DFT results

[r2SCAN] CoFe3 [P4/nmm]: first-neighbor distance r(Fe–Co) = 2.44 Å, nearest-neighbour spacing d(Fe–Fe) = 2.46 Å
[Boltzmann equation in r²SCAN] Al10MgO16 [R3m]: r2SCAN BTE coherent share of κ_lat at 300 K = 6.02 %, κL anisotropy (max/min) at 300 K from the r²SCAN phonon BTE = 1.03, minimum over directions of the lattice thermal conductivity κl at 300 K from r2SCAN Boltzmann transport = 25.18 W/m-K, mode-averaged phonon linewidth normalized by frequency at 300 K with the r2SCAN meta-GGA = 0.8 %, average lattice thermal conductivity at 300 K from the Boltzmann transport equation with r2SCAN = 25.75 W/m-K
[r²SCAN+rVV10] C15H14BrN2O3V [Pc]: first-neighbor distance r(N–H) = 1.04 Å, first-neighbor distance r(H–C) = 1.08 Å, first-neighbor distance r(N–C) = 1.29 Å, first-neighbor distance r(C–O) = 1.31 Å, nearest-neighbour spacing d(C–C) = 1.38 Å, first-neighbor distance r(V–O) = 1.62 Å
[rev-vdW-DF2] GdC2 [I4/mmm]: E_form = -0.3 eV atom⁻¹; vs experimental value: formation enthalpy = -25 kcal/mol (298 K)
[r²SCAN shifted to the HSE06 gap] Zn2NBr [Pnma]: absorption threshold for vertical transitions at α = 1 μm⁻¹ = 3.55 eV, calculated absorption onset energy minus bandgap = 0.14 eV, absorption threshold for vertical transitions at α = 10 μm⁻¹ = 4.61 eV, direct optical absorption coefficient α at λ = 589 nm = 0.00 per μm, ideal solar cell efficiency for a 0.5 μm thick absorber with direct absorption only = 1.1 %
[r2SCAN] Al4InCuS8 [R3m]: electric field gradient Vzz at Cu = -0.49 ×10²¹ V/m², asymmetry parameter of the electric field gradient at Cu = 0.00, Cu quadrupolar coupling magnitude = 2.58 MHz, Cu NQR frequency ν_NQR (highest line) = 1.29 MHz, electric field gradient Vzz at In = 0.043 ×10²¹ V/m², asymmetry parameter of the electric field gradient at In = 0.00
[r²SCAN+rVV10] Pd3P2S8 (0001) [P-3m1] covered by CdBr2 (0001) [P63mc] [4H polytype]: interfacial work of separation = 0.0922 J/m2, shortest interatomic distance across the interface = 3.77 Å, interface dipole Δ = 0.00354 eV
[r2SCAN] Ca2Co3As4 [P-4m2]: elastic constant C11 = 189 GPa, elastic constant C12 = 39.9 GPa, elastic constant C13 = 57.2 GPa, elastic constant C33 = 128 GPa, elastic constant C44 = 57.2 GPa, elastic constant C66 = 51.1 GPa
[MS-PBEl] La2YO3 [C2/m]: mean density of states in a window of roughly ±0.4 eV centred on EF = 0.394 states/eV per atom
[LDA] PdTa4 [I4/m]: mean density of states in a window of roughly ±0.2 eV centred on EF = 0.895 states/eV per atom
[HSE06] Bi2Sr2O7 [Imma], O_i: (2+/+) charge transition level above the VBM = 0.37 eV, (2+/+) charge transition level below the CBM = 1.30 eV, (+/0) charge transition level above the VBM = 1.09 eV, (+/0) charge transition level below the CBM = 0.58 eV
[r2SCAN] Cs2KCu2F7 [I4/mmm]: volume per atom = 16 Å³/atom
[r²SCAN+rVV10] ZrSe2O6 [P-3m1]: electron band mass = 1.10 m0
[HSE06 on a learned potential's paths] Mg5TeSe4 [I-4m2], Se migration by the interstitial mechanism, path: the easiest: activation energy for migration = 0.56 eV
[r2SCAN] Pb3TlCa4 [P4/mmm]: wavelength of the reflectance dip = 430 nm, reflectance at the dip minimum = 32 %
[r2SCAN] TaNi3AlGa [Pmmm]: length of lattice vector a = 2.854 Å, b = 5.643 Å, unit-cell edge length c = 9.341 Å, density = 10.02 g/cm^3, mean nearest-neighbour (NN) spacing = 2.491 Å
[r²SCAN+rVV10] NbSi2 (0001) [P6222] covered by Cu3Sn (100) [Pmmn]: interfacial work of separation = 2.96 J/m2, shortest interatomic distance across the interface = 2.32 Å, contact potential difference (CPD) = 0.66 eV
[r2SCAN] MoRh5 [Cmmm]: bulk modulus B = 283 GPa
[r2SCAN] Ga2Mo2C [P63/mmc]: volume per atom = 14 Å³/atom
[r²SCAN+rVV10] C8H15ClN2O [P-1]: E_form = -0.2 eV atom⁻¹
[r2SCAN] InAuPtBa [R3m]: mean Bader basin volume V_Bader of Ba = 28.1 Å^3, mean Bader basin volume V_Bader of Pt = 28.3 Å^3, mean Bader basin volume V_Bader of Au = 28.6 Å^3, mean Bader basin volume V_Bader of In = 21.9 Å^3
[r²SCAN with spin–orbit coupling] NiEr2As2 [P63/mmc] (remark: The undoped crystal's own electrons and holes change the coefficient by 10 μV/K or more up to 10²¹ per cm³ at 300 K, up to 10²¹ at 600 K and up to 10²¹ at 900 K, and the second set's often at heavier doping and lower temperature too. Those values, of which some even have their sign reversed, hang on the overlap, and on giving electrons and holes the same relaxation time. r2SCAN can close a real gap. In the DFT code and without spin-orbit coupling, HSE06 gives these bands no gap): intrinsic carrier density at 300 K = 8.9e+20 cm^-3, intrinsic carrier density at 600 K = 9.7e+20 cm^-3, intrinsic carrier density at 900 K = 1.1e+21 cm^-3
[PBEsol] InSc2Se4Cl [C2/m]: arithmetic mean of the Voigt and Reuss shear moduli = 33.16 GPa, polycrystalline Young's modulus (Hill) = 86.08 GPa, Poisson's ratio (Voigt–Reuss–Hill average) = 0.298, longitudinal sound velocity vl (polycrystalline) = 4.616 km s⁻¹, polycrystalline transverse sound velocity = 2.477 km s⁻¹
[r2SCAN] TiScP [P4/nmm]: ħω_p = 3.44 eV, rms band velocity at the Fermi level = 3.45 ×10⁵ m/s, ρ0 × λ = 15.3 ×10⁻¹⁶ Ω m², ωp,min = 2.30 eV, maximum Drude plasma frequency = 3.88 eV, resistivity–mean free path product along the best axis = 12.3 ×10⁻¹⁶ Ω m²